DFT results

rSCAN gives the molybdenum palladium germanide MoPdGe (No. 129) a unit cell volume (Z = 2) of 95.03 Å³. HSE06 predicts that intermetallic BaInGa3 (No. 119) has a unit cell volume of 245.0 Å³ and a number of formula units Z of 2. PBEsol predicts that RbO2F2 (No. 12) has a cell volume V of 204.3 Å³ and a number of atoms in the cell of 10. r²SCAN+rVV10 gives the mercury gallium telluride HgGa2Te4 (No. 12) a volume of the unit cell (14 atoms) of 441.1 Å³. GFN1-xTB (tight binding) gives the niobium molybdenum tantalum sulfide NbMo2TaS8 (No. 44) a unit-cell volume of 412.3 Å³ and a number of formula units Z of 2. LDA predicts that intermetallic Sc3RuRh2 (No. 164) has a unit cell volume (Z = 1) of 93.41 Å³. r²SCAN gives intermetallic Ta5W11 (No. 6) a volume of the unit cell (Z = 1) of 262.7 Å³ and a volume per atom of 16.42 Å³. r²SCAN predicts that MnCN2 (No. 166) has a cell volume (hexagonal axes) of 136.6 Å³ and a number of formula units Z of 3. r²SCAN predicts that wurtzite InSb (No. 186) has a unit cell volume of 141.0 Å³ and a number of formula units Z of 2. r²SCAN predicts that Ca3BN3 (No. 123) has a volume of the unit cell of 102.1 Å³ and a number of atoms in the cell of 7. r²SCAN predicts that the barium calcium chloride Ba2CaCl6 (No. 189) has a volume of the unit cell (Z = 1) of 240.9 Å³ and a volume per atom of 26.77 Å³. PBEsol predicts that intermetallic CaAuAl (No. 189) has a unit-cell volume (9 atoms) of 187.4 Å³ and a volume per atom of 20.82 Å³. SevenNet-l3i5 (machine-learned potential) predicts that Ir4SiGe3 (No. 146) has a cell volume V (hexagonal axes) of 363.2 Å³ and a number of formula units Z of 3. HISS predicts that Tl2H2I3Br (No. 42) has a unit cell volume (32 atoms) of 1063 Å³ and a volume per atom of 33.23 Å³. r²SCAN predicts that intermetallic CrIr3 (No. 139) has a volume of the conventional unit cell of 110.7 Å³ and a number of formula units Z of 2. r²SCAN gives Hf2IrPt5 (Pbam) a unit cell volume of 254.7 Å³, a number of formula units Z of 2 and a volume per atom of 15.92 Å³.